DFT results

r2SCAN+U run on LuCu3Fe4O12 (Im-3) finished: quadrupole asymmetry parameter for iron = 0.00, principal EFG component Vzz at the O site = 8.25 ×10²¹ V/m², quadrupole asymmetry parameter for oxygen = 0.91, magnitude of the O quadrupole coupling constant = 5.10 MHz, position of the highest-frequency peak in the oxygen NQR spectrum = 1.37 MHz
r2SCAN run on Rh-Ir compound RhIr (I4_1/amd, tetragonal) finished: quadrupole asymmetry parameter for rhodium = 0.00